Simulation summary

- As1 O6 Sn1 V1 [P312]: r2SCAN+SOC (remark: not the ground state) net spin moment 0.22 μB per atom
- Mn1 Pt3 Rh1 [Cmcm]: DFT (r2SCAN) net spin moment 0.00 μB per atom
- MgCuZn2O4 [I-42m], at 2 GPa: DFT (r2SCAN) net spin moment 0.12 μB per atom
- O6 Rh1 Sr2 Zn1 [R-3]: DFT (r2SCAN) net spin moment 0.00 μB per atom
- Na1 Sb1 Sr1 [Pnma]: DFT (r2SCAN) net spin moment 0.00 μB per atom
- Co2 Ge2 Ni1 [Pmma]: DFT (r2SCAN) net spin moment 0.15 μB per atom
- Ir1 Sb1 Te1 [P213]: DFT (r2SCAN) net spin moment 0.00 μB per atom
- Be1 O5 Si2 [P-1]: r2SCAN+rVV10 net spin moment 0.00 μB per atom
- Co1 Fe3 V1 [P21/m]: DFT (r2SCAN) net spin moment 1.62 μB per atom
- Ni1 Rb2 S4 V1 [Fddd]: r2SCAN+rVV10 net spin moment 0.00 μB per atom
- Cr1 O6 Se1 Tl1 [P312]: DFT (r2SCAN) net spin moment 0.00 μB per atom
- Mo6Se7 [R3]: DFT (r2SCAN) net spin moment 0.00 μB per atom
- Mn1 Pt1 Zn2 [Pmmn]: DFT (r2SCAN) net spin moment 0.00 μB per atom
- Fe3Si4 [C2/m], (001) surface, 13.3 Å film: hybrid DFT (HSE06) net spin moment 0.84 μB per atom
- Cu7 Ge1 [Fm-3m]: DFT (r2SCAN) net spin moment 0.00 μB per atom
- Ca1 Fe1 Mg1 Na1 O12 Si4 [C2]: r2SCAN+U net spin moment 0.00 μB per atom